Computed values

At the r2SCAN level, güggenite (Cu2MgO3) shows a magnetic moment per atom of 0.00 μB/atom.

At the r²SCAN + spin-orbit coupling level, electrons in Cu2ZrTe2Se in C2/m (remark: The undoped crystal's own electrons and holes change the coefficient by 10 μV/K or more up to 10¹⁸ per cm³ at 300 K, up to 10¹⁹ at 600 K and up to 10²⁰ at 900 K, and the second set's often at heavier doping and lower temperature too. Those values, of which some even have their sign reversed, hang on the gap, and on giving electrons and holes the same relaxation time. r2SCAN usually makes a gap too narrow. HSE06 gives these bands a gap of 0.60 eV) shows an absolute Seebeck coefficient S(T = 300 K) at doping level N = 1e+18 cm⁻³ of -445 μV K⁻¹, an absolute Seebeck coefficient S(T = 300 K) at doping level N = 1e+19 cm⁻³ of -326 μV K⁻¹, an absolute Seebeck coefficient S(T = 300 K) at doping level N = 1e+20 cm⁻³ of -142 μV K⁻¹ and an absolute Seebeck coefficient S(T = 300 K) at doping level N = 1e+21 cm⁻³ of -15 μV K⁻¹.

According to r²SCAN+U, hexagonal perovskite rubidium nickel chloride has a band gap pressure coefficient of -31.7 meV/GPa, a calculated band gap volume deformation potential of 0.64 eV, a calculated slope of the minimum direct gap vs. ln(V/V0) of 0.73 eV, a logarithmic volume derivative of the magnetic moment of 0.03 and a B of 20.1 GPa.

According to SOGGA, WMoPt2 in P4/mmm (with the lattice vectors of WMoRh2) has a softest optical mode frequency at q = 0 (negative if unstable) of 112.5 cm^-1.

According to r2SCAN, Ba2CuGe2Si in Fmmm (remark: metallic, and in good metals electrons carry most of the heat) has a bulk/shear modulus ratio of 1.33, a longitudinal sound velocity of 4.48 km/s, a sound velocity vT (shear mode) of 2.74 km/s, an average sound speed v_avg of 3.03 km/s, a θ_Debye of 303 K and an amorphous limit of the lattice thermal conductivity of 0.63 W/(m K).

According to r2SCAN, Ba4Y2Cu7O15 in Cmmm has a barium 5d density of states at the Fermi energy per eV per barium atom of 0.013, an yttrium 4d density of states at the Fermi energy per eV per yttrium atom of 0.008, a copper 3d density of states at the Fermi energy per eV per copper atom of 0.29 and an oxygen 2p density of states at the Fermi energy per eV per oxygen atom of 0.17.

According to r²SCAN+rVV10, the Fm-3m copper(110)/P-1 In4Sn3O12(001) interface (remark: this method failed a lab check: work of separation) has an interface separation energy of 1.74 J/m².

According to r²SCAN+U, Na3Mn2SbO6 in C2/m has an abs(CQ) for Sb of 23.2 MHz and a highest ν_NQR(Sb) of 6.21 MHz.